Calculations on the (010) surface plane of LaGaSe2 in Pmc2_1, No. 26 (11.6 Å film) with MS0 yield a surface ionization energy of 3.30 eV.
With HSE12s, we obtain for TaNb2WC4 in R3m, No. 160 a density of states within about 0.2 eV of the Fermi level of 0.290 states/eV per atom.
Calculations on SrSc2O4 in Pnma with SCAN yield a volume of 12.4 Å³ per atom.
Calculations on ScZr2Zn in I-4m2, No. 119 with PBEsol (remark: without LO-TO splitting) yield a highest zone-center phonon frequency of 234 cm⁻¹.
Calculations on the random-alloy phase of Zn0.5Be0.5SiN2 in Pna2_1, No. 33 with r2SCAN yield a mean nearest neighbour distances (Be–N) of 1.82 Å and a mean nearest neighbour distances (Zn–N) of 2.01 Å.
With r2SCAN+U+rVV10, we obtain for KCuCrCl6 in C2, No. 5 a net magnetic moment of 0.00 μB per atom.
Calculations on Tl2Cu(CO3)2 in P21/c with r2SCAN yield an elastic constant (C44) of 22.3 GPa, an elastic constant (C55) of 14.5 GPa, an elastic constant (C66) of 18.8 GPa, an elastic constant (C15) of 0.1 GPa, an elastic constant (C25) of -3.8 GPa and an elastic constant (C35) of -1.4 GPa.
Calculations on GaN/In0.125Al0.875N on In0.125Al0.875N(10−10) with HSE06+SOC yield an electron barrier from the first layer into the second of 0.502 eV, a computed first layer's gap of 3.36 eV and a computed second layer's gap of 4.41 eV.